DFT results

formula	space group	case	method	result
film of gold on SiGe(110)	-	-	r2SCAN	interfacial energy per unit area (γ_int) 0.56 J m-2
Hf15CaSi16	Cm	dilute solid solution of calcium	PBEsol	impurity solution enthalpy 0.08 eV; enthalpy of solution of the dopant at saturation 1.07 eV; dopant relaxation volume 7.1 Å³; vacancy–solute binding energy Eb 0.11 eV
AlPdLaSi2	I-4m2	-	r2SCAN	worst-axis ρ0λ 38.9 ×10⁻¹⁶ Ω m²
zirconium monotelluride	I41md	-	r2SCAN	density ρ 7.47 g/cm³; E_compound − E_competing phases 13 meV per atom; cohesive energy 5.01 eV per atom; total DOS at the Fermi energy 0.06 per eV per atom
La5Mo2O12	P1	(010) surface, ending in 3 O (out of 4 O) over 2 La, from the bulk band edges	HSE06	CBM depth below vacuum 2.22 eV
CaSr4O5	I4/m	-	r²SCAN+D4	cell volume per atom 16.4 Å3/atom
V2RhPt9	P4/mmm	-	r2SCAN	magnetic moment 0.12 Bohr magnetons per atom
Au2Mg10Ba	Fmmm	-	r2SCAN	L* value 90; CIE a* -1; CIE 1976 b* coordinate 2; colour coordinate C* (CIELAB) 2
Ag5ScLa4	P4/mmm	-	r2SCAN	reflectivity (450 nm) 49 %; reflectivity (550 nm) 47 %; reflectivity (633 nm) 52 %; reflectivity (650 nm) 54 %
Nb2Ni3Rh3	Pmmm	-	r2SCAN	compression modulus 249 GPa
PdLi8O6	R-3	-	r2SCAN	energy above the convex hull 4 meV per atom; cohesive energy 4.01 eV per atom; density ρ 3.44 g/cm³
orthorhombic magnesium germanium nitride	-	-	PBEsol	lowest optical phonon frequency at Γ (imaginary shown as negative) 159.4 cm⁻¹; average high-frequency dielectric constant 5.056; n_avg (long-wavelength limit, mean over directions) 2.248